Computed values

When NiPdAs (P-62m) is calculated with r2SCAN, the electric field gradient Vzz at Ni is -1.30 ×10²¹ V/m², the (Vxx − Vyy)/Vzz at the Ni site is 0.46, the size of the Ni NMR quadrupolar coupling CQ is 5.09 MHz and the highest nuclear quadrupole resonance frequency of nickel is 2.63 MHz.
When Ba5Bi3O11 (Amm2) is calculated with r2SCAN, the theoretical density is 7.05 g/cc.
When Hf2TiN2 (C2/m) is calculated with r2SCAN, the electric field gradient Vzz at Ti is -5.50 ×10²¹ V/m², the (Vxx − Vyy)/Vzz at the Ti site is 0.28, the size of the Ti NMR quadrupolar coupling CQ is 32.8 MHz and the highest nuclear quadrupole resonance frequency of titanium is 6.98 MHz.
When weberite-type Ho3TaO7 is calculated with r2SCAN, the largest component of the Pockels tensor is 0.72 pm/V, the maximum electro-optic figure of merit n³r is 6.14 pm/V and the maximum n³r/ε with ε along the applied field is 0.28 pm/V.
When Nb2Te3O11 (P2_12_12) is calculated with r2SCAN (remark: has imaginary modes; without LO-TO splitting), the highest Γ-point phonon frequency is 932 1/cm.
We ran r2SCAN on Mg2GaTaN4 (Pmn21) (at 600 K) and found that its 100 × F_cubic/F_harmonic at classical thermal displacements is 20, its 100 × τ_4ph⁻¹/τ_total⁻¹ for heat-carrying modes is 5 and its percent of lattice heat conduction due to interband phonon tunneling is 1.
When AgCuZnSiTe4 (I-4) is calculated with HSE06 + SOC, the Seebeck tensor component Saa at 600 K without doping is -309 μV/K, the Seebeck tensor component Saa at 900 K without doping is -216 μV/K, the Sc (undoped, 600 K) is -221 μV/K and the Sc (undoped, 900 K) is -106 μV/K.
When K2ScInI6 (R3) is calculated with r2SCAN+rVV10, the average volume per atom is 42.9 Å³/atom.
When Sr2Ag3In2 (Cmcm) is calculated with r2SCAN, the hyperbolic window width is 0.00 eV and the average interband contribution to Im(ε) in the 800–2500 nm range is 36.
We ran r2SCAN on Ag5BS4 (Pmmn) and found that its u_rms(Ag) along a at 298 K is 0.150 angstrom, its rms displacement of Ag along the b axis at 298 K is 0.154 angstrom, its rms displacement of Ag along c at 298 K is 0.135 angstrom, its u_rms(B) along a at 298 K is 0.100 angstrom, its rms displacement of B along the b axis at 298 K is 0.105 angstrom and its rms displacement of B along c at 298 K is 0.105 angstrom.
We ran HSE06 on Na2TlGaF6 (R3) and found that its calculated band gap Eg is 5.79 eV.
We ran r2SCAN on the (101) face of CuAl2-type FeGe2 and found that its surface energy σ is 1.04 J m-2.
We ran r2SCAN on Mg2RhGa3 (P63/mmc) and found that its resistivity–mean free path product along the worst axis is 14.5 ×10⁻¹⁶ Ω m².
We ran SevenNet-0+D3(BJ) (machine-learned potential) on an atomically thin sheet of TlAu3O6 (C2/m) (2 ML) and found that its cleaving energy is 0.58 J m-2.
We ran r2SCAN + SOC on VFe14Zn (Cmmm) and found that its m_orb(V) for M ∥ c is -0.025 Bohr magnetons and its μ_orb of V (spins ∥ b) is -0.025 Bohr magnetons.
We ran HSE06 on CdZnSeTe (Pmm2) and found that its calculated smallest direct gap is 1.535 eV.
We ran r2SCAN+rVV10 on La3BiTe3 (R-3) and found that its electron density-of-states effective mass is 0.79 m_e, its 300 K effective density of conduction-band states NC is 1.7e+19 per cm³, its ΔE to next CB is 0.11 eV, its hole eff. mass is 0.88 m_e, its mh* (DOS) is 3.4 m_e and its 300 K effective density of valence-band states NV is 1.6e+20 per cm³.
When a film of hexagonal YSi2(10-10) on tetragonal AgInTe2(001) is calculated with r2SCAN+rVV10, the shortest distance across the interface is 2.46 angstrom and the interface dipole Δ is -0.72 eV.
We ran r2SCAN on MgF2 (I41/amd) (at 300 K) and found that its κL along a in a single 100 nm grain is 14 W/m·K, its b-axis lattice thermal conductivity of a single 100 nm grain is 14 W/m·K and its lattice thermal conductivity along the c axis within a single 100 nm grain is 7.1 W/m·K.
When a film of cubic CdSe(110) on trigonal Te(10-10) is calculated with r2SCAN+rVV10, the work of separation per unit area is 0.44 J m-2, the shortest distance across the interface is 3.18 angstrom and the interface dipole Δ is 0.59 eV.
When Sr5(O2)(PO4)3 (P63/m) is calculated with HSE06, the magnitude of the largest O magnetic moment within atomic spheres is 0.33 Bohr magnetons.
We ran PBEsol on LiTi2C (R3m) and found that its near-Fermi-level density of states (DOS, window half-width ≈ 0.2 eV) is 0.879 states/eV per atom, its average vF is 1.992 10⁵ m/s, its Voigt–Reuss–Hill shear modulus is 34.71 GPa, its Hill-averaged Young's modulus is 89.37 GPa, its elastic stiffness c11 is 210.0 GPa and its elastic stiffness c12 is 65.16 GPa.
We ran r2SCAN+rVV10 on Ni5AlTe2 (I4/mmm) and found that its average volume per atom is 16.1 Å³/atom.
When double perovskite La2MgIrO6 is calculated with r2SCAN, the La root mean square displacement (1D RMSD) at 298 K is 0.075 angstrom, the Mg root mean square displacement (1D RMSD) at 298 K is 0.068 angstrom, the Ir root mean square displacement (1D RMSD) at 298 K is 0.053 angstrom and the O root mean square displacement (1D RMSD) at 298 K is 0.085 angstrom.